Q: What does PET-MAD-S 1.6 (machine-learned potential) give for CsI6RbSn (space group F-43m, No. 216) (remark: doubtful: the cell and its end members may not have kept one structure)?
A: The energy of mixing ΔE_mix (reference states: Cs2SnI6 and Rb2SnI6, both in space group Fm-3m) is 0.476 meV atom⁻¹.